Simulation summary

Compound	Symmetry	Theory	Result
B2 C2 Dy1	P4/mbm, tetragonal	DFT-r2SCAN	unscreened plasma energy of free electrons 5.30 eV; lowest plasmon 1.69 eV; width of clear window above plasmon 0.00 eV; sunlight absorbed by an opaque piece 47 %; daylight through a 10 nm film 66 %; width of hyperbolic range 0.14 eV
Fe2 Hf1 Nb1	Fm$\bar{3}$m, cubic	DFT-r2SCAN	unscreened plasma energy of free electrons 3.90 eV; lowest plasmon 20.03 eV; sunlight absorbed by an opaque piece 41 %; daylight through a 10 nm film 17 %; mean interband ε2 from 800 to 2500 nm 37
Au1 Rh3 Y4	P4/mmm, tetragonal	DFT-r2SCAN	unscreened plasma energy of free electrons 5.33 eV; least unscreened plasma energy over polarisations 5.12 eV; lowest plasmon 11.32 eV; plasmonic quality −ε1/ε2 at 633 nm 0.45; sunlight absorbed by an opaque piece 39 %; daylight through a 10 nm film 43 %
Rh5 Si2 Zr3	P4/mbm, tetragonal	DFT-r2SCAN	unscreened plasma energy of free electrons 3.95 eV; least unscreened plasma energy over polarisations 2.00 eV; lowest plasmon 18.64 eV; sunlight absorbed by an opaque piece 46 %; daylight through a 10 nm film 22 %; width of hyperbolic range 0.00 eV
Al1 Te3 Y4	Cmmm, orthorhombic	r2SCAN+rVV10	unscreened plasma energy of free electrons 3.34 eV; least unscreened plasma energy over polarisations 3.09 eV; lowest plasmon 15.34 eV; sunlight absorbed by an opaque piece 58 %; daylight through a 10 nm film 50 %; width of hyperbolic range 0.00 eV
Ag2 Mg9 Y3	Immm, orthorhombic	DFT-r2SCAN	unscreened plasma energy of free electrons 3.45 eV; least unscreened plasma energy over polarisations 3.22 eV; lowest plasmon 11.41 eV; plasmonic quality −ε1/ε2 at 633 nm 0.66; sunlight absorbed by an opaque piece 32 %; daylight through a 10 nm film 34 %
As2 Ca1 Cu1 Pd1	I$\bar{4}$m2, tetragonal	DFT-r2SCAN	unscreened plasma energy of free electrons 4.38 eV; least unscreened plasma energy over polarisations 4.29 eV; lowest plasmon 15.18 eV; plasmonic quality −ε1/ε2 at 633 nm 0.31; sunlight absorbed by an opaque piece 50 %
Hf1 S8 Y6	Fm$\bar{3}$m, cubic	DFT-r2SCAN	unscreened plasma energy of free electrons 4.20 eV; lowest plasmon 2.62 eV; width of clear window above plasmon 0.00 eV; plasmonic quality −ε1/ε2 at 633 nm 1.5; sunlight absorbed by an opaque piece 36 %; daylight through a 10 nm film 78 %